Simulation summary

formula; symmetry; system; method; remark; result
Co(0001) on LaScO3(001) (orthorhombic perovskite structure); -; -; r2SCAN+rVV10; this method failed a lab check: a work of adhesion's change between two substrates; "interface separation energy 1.51 J/m²; work of adhesion (lesser of the work of separation and twice the metal surface energy) 1.51 J/m²; contact angle θ 114 deg"
MgLa2P2; -; (100) film, about 12 Å thick (on the ordered crystal's own axes), with Y for the outermost La; HSE12s; -; workfunction 2.8 eV
Bi2Ba2O2Se3; C2/m, monoclinic; -; r2SCAN; -; "lattice parameter a 14.04 Å; lattice parameter b 4.202 Å; cell length c 9.917 Å; ρ 6.583 g/cm³; mean NN distance 2.488 Å; conventional unit cell angle β 124.0 deg"
CrTi2; Cmcm, orthorhombic; -; r2SCAN; -; atomic volume 16 Å³/atom
HfNiSi4; R-3m; -; PET-OMat-S (machine-learned potential); -; minimum optical phonon frequency ω_min at the Γ point (imaginary modes negative) 111.3 cm⁻¹
MnTiGe; Pnma, orthorhombic; -; r2SCAN; -; "plasma frequency ω_p 1.03 eV; √⟨v_F²⟩ 1.81 ×10⁵ m/s; product of electrical resistivity ρ and carrier mean free path λ 89.7 ×10⁻¹⁶ Ω m²; minimum plasma frequency 0.75 eV; ω_p,max 1.23 eV; resistivity–mean free path product along the best axis 65.0 ×10⁻¹⁶ Ω m²"
(101) MgAg2GeO4 surface; I-4, tetragonal; -; r2SCAN; may be polar; surface energy per unit area 0.9 J/m²
Zr4SrTe8; C2/m, monoclinic; -; r2SCAN+rVV10; -; "Sr-4d N(E_F) per eV per Sr atom 0.16; Zr-4d N(E_F) per eV per Zr atom 1.04; Te-5s N(E_F) per eV per Te atom 0.004; Te-5p N(E_F) per eV per Te atom 0.11"
FeZrSc; C2/m, monoclinic; -; r2SCAN; -; net magnetic moment μ 0.0 μB/atom
K2SeO4; I4/mmm; -; MACE-MPA-0 (machine-learned potential); -; K_0 35 GPa
brownmillerite In2Ba2O5; -; F-for-O substitution (FO), direct coordinates 0.01 0.75 0.25, Wyckoff symbol 8c; r2SCAN with HSE06 band edges; further charges may be stable; "E(0/+) - E_VBM 2.17 eV; E_CBM - E(0/+) 0.02 eV"
Ba4Sn2F; I4/mmm; -; r2SCAN; -; "R at λ = 450 nm 32 %; R at λ = 550 nm 34 %; R at λ = 633 nm 39 %; R at λ = 650 nm 39 %"
Sc5SnSi2; I4/mcm; -; r2SCAN; -; "magnetisation μ_0M 0.070 T; degree of spin polarisation at the Fermi energy 64 %"
BiP5; P2_1/m, monoclinic; -; HSE06 + SOC; -; "undoped electrical conductivity over relaxation time along the best-conducting direction at 300 K 11 ×10¹⁸ per Ω m s; undoped electrical conductivity over relaxation time along the best-conducting direction at 600 K 19 ×10¹⁸ per Ω m s; undoped electrical conductivity over relaxation time along the best-conducting direction at 900 K 28 ×10¹⁸ per Ω m s; undoped σ/τ along the second-best conducting axis at 300 K 9.1 ×10¹⁸ per Ω m s; undoped σ/τ along the second-best conducting axis at 600 K 12 ×10¹⁸ per Ω m s; undoped σ/τ along the second-best conducting axis at 900 K 17 ×10¹⁸ per Ω m s"
HoNiAl2; Cmcm; -; r2SCAN; -; "plasma frequency ω_p 3.98 eV; √⟨v_F²⟩ 5.24 ×10⁵ m/s; product of electrical resistivity ρ and carrier mean free path λ 17.3 ×10⁻¹⁶ Ω m²; minimum plasma frequency 3.14 eV; ω_p,max 4.83 eV; resistivity–mean free path product along the best axis 11.9 ×10⁻¹⁶ Ω m²"
W5Ti4; P-3m1, trigonal; -; r2SCAN; -; DOS within ~0.2 eV of E_F 1.176 states/eV per atom
Y2Ni2Au; Cmmm; -; PBEsol; -; atomic volume 18 Å³/atom
alpha-SnS; -; electron transport; HSE06 + SOC; -; "maximum PF/τ at 300 K 3.5 ×10¹⁰ W/(m K² s); maximum PF/τ at 600 K 9.8 ×10¹⁰ W/(m K² s); maximum PF/τ at 900 K 28 ×10¹⁰ W/(m K² s)"
ZnTi4Hf; P4/mmm, tetragonal; -; r2SCAN; -; density of states at the Fermi level 1.19 per eV per atom
InSc4Se6; Cmcm, orthorhombic; -; r2SCAN; -; E_f -1.7 eV per atom
Sn5GeCl12; C2/m, monoclinic; -; r2SCAN+rVV10; -; "distance to the convex hull 101 meV per atom; cohesive energy (E_coh) 3.14 eV per atom; ρ 3.51 g/cm³; energy of formation including the spin-orbit interaction -1.065 eV per atom"
RbCs5Cl6; C2/m, monoclinic; -; r2SCAN+rVV10; -; "5p-projected electron count per Cs site in the occupied bands 6.0; VBM-referenced center of mass of the occupied Cs 5p partial DOS -5.80 eV; 4p-projected electron count per Rb site in the occupied bands 6.0; VBM-referenced center of mass of the occupied Rb 4p partial DOS -8.28 eV; 3p-projected electron count per Cl site in the occupied bands 5.8; VBM-referenced center of mass of the occupied Cl 3p partial DOS -0.27 eV"
MgHf3Fe8; R3m; -; r2SCAN; -; density of states at the Fermi level 0.60 per eV per atom
Sn4InRh3Ba2; P-4m2, tetragonal; -; r2SCAN; -; "average QTAIM charge of Ba 1.25 e; average QTAIM charge of Rh -0.93 e; average QTAIM charge of In 0.06 e; average QTAIM charge of Sn 0.06 e"
Ni4In3Sn2Sb; P3m1; -; r2SCAN; -; "ρ 8.355 g/cm³; mean NN distance 2.556 Å; lattice parameter a 4.107 Å; cell length c 12.77 Å; mean distance between the nickel site and the 8 closest atoms 2.642 Å"
MnMoF6; P-1; -; HSE06; -; calculated electronic band gap 2.3 eV
AlAgCaF6; P-31c, trigonal; electron transport; HSE06 + SOC; -; "Seebeck coefficient at 600 K and a carrier concentration of 1e+18 cm⁻³ -517 μV/K; Seebeck coefficient at 600 K and a carrier concentration of 1e+19 cm⁻³ -320 μV/K; Seebeck coefficient at 600 K and a carrier concentration of 1e+20 cm⁻³ -143 μV/K"
CoSi(100)/RhSi(100) interface; -; -; r2SCAN+rVV10; -; "work of separation per unit area 2.90 J/m²; shortest film–substrate distance 2.19 Å; contact potential across the interface 0.05 eV"
ZnCd5SSe5; P3m1, trigonal; -; HSE06; -; "lattice parameter a 4.258 Å; cell length c 21.00 Å; ρ 5.309 g/cm³; mean NN distance 2.592 Å; shortest S–X distance (X in the first shell) 2.530 Å; longest center-to-vertex distance in the S coordination polyhedron 2.551 Å"
ZnCoFeTi; P-4m2, tetragonal; -; r2SCAN + SOC; -; magnetic polarization J (spin only) 0.05 T
PbMn2Br6; C2/m; -; r2SCAN+U+rVV10; -; "antiferromagnetic ordering temperature 7.0 K; T_MFA 14 K; asymptotic Curie temperature 9.8 K; magnon band width 2.1 meV; max. magnon speed 0.27 km s⁻¹; smallest spin wave velocity 0.02 km s⁻¹"
monoclinic ZnAs2; -; interstitial H (H(i)); r2SCAN with HSE06 band edges; -; "E(-/+) - E_VBM 0.54 eV; E_CBM - E(-/+) 0.38 eV"